DFT results

magnesium ruthenium carbide (Mg3RuC4) (Immm, #71)
functional: PBEsol
cell volume V (16 atoms): 176.7 Å³

As2STe2 (R-3m, #166)
functional: HSE06+D3
cell volume V (hexagonal axes, 15 atoms): 354.8 Å³
volume per atom: 23.65 Å³

lithium indium selenide (LiInSe2) (R-3m, #166)
functional: r2SCAN+rVV10
cell volume V (hexagonal axes): 255.8 Å³
number of atoms in the cell: 12

GaO6SbSr2 (R-3, #148)
functional: HSE06
cell volume V (hexagonal axes): 364.8 Å³
number of formula units Z: 3
volume per atom: 12.16 Å³

wurtsalt N2ZnZr (P3m1, #156)
functional: HSE06
cell volume V: 48.96 Å³
number of formula units Z: 1

barium zinc silicide (BaZnSi) (P63/mmc, #194)
functional: PET-OMat-S (machine-learned potential)
cell volume V: 164.2 Å³
number of formula units Z: 2

strontium zirconium titanium oxide (Sr2ZrTiO6) (Fm-3m, #225)
functional: PET-OMat-S (machine-learned potential)
cell volume V: 533.9 Å³
number of formula units Z: 4

magnesium copper tin selenide (MgCu2SnSe4) (Pmn21, #31)
functional: PBEsol
cell volume V (Z = 2): 377.9 Å³